Calculated properties

Mo₃NiC₂ (space group #194) was studied in PBE, where its volume of the unit cell equals 142.4 Å³ and its number of formula units Z equals 2. Within optB88-vdW, Ru₂NiAl₃ (space group #123) is found to have a volume of the unit cell (6 atoms) of 78.55 Å³. Sr2Ga2O5 (space group Pbca) was studied in r2SCAN, where its volume of the unit cell equals 1031 Å³ and its number of atoms in the cell equals 72. Fe₃₁Ga (space group #225) was studied in r2SCAN, where its volume of the unit cell equals 1507 Å³ and its number of atoms in the cell equals 128.